Computed values

MoIrSi (space group P-62m, hexagonal) / PBEsol+SOC / density of states within about 0.2 eV of the Fermi level: 0.900 states/eV per atom
BaCaZn (space group C2/m, monoclinic), (010) slab, d_slab = 6.7 Å / r2SCAN / density of states within about 0.2 eV of the Fermi level: 1.110 states/eV per atom
AuSn (space group P-6m2, hexagonal) / WC / density of states within about 0.2 eV of the Fermi level: 0.432 states/eV per atom / mean Fermi velocity: 10.65 10⁵ m/s
Ta4Au (space group Fmmm, orthorhombic) / PBEsol / density of states within about 0.2 eV of the Fermi level: 0.970 states/eV per atom
NiCu2 (space group Cmmm, orthorhombic) / r2SCAN / density of states within about 0.2 eV of the Fermi level: 0.628 states/eV per atom
MgZr3Pt2CuAl2 (space group Amm2) / r2SCAN+SOC / density of states within about 0.2 eV of the Fermi level: 0.346 states/eV per atom
NiPdIn4 (space group P4/mmm) / LDA / density of states within about 0.2 eV of the Fermi level: 0.410 states/eV per atom
Nb3In (space group Pm-3n, cubic), uniaxial [110] strain of +0.75% / MS1 / density of states within about 0.2 eV of the Fermi level: 1.442 states/eV per atom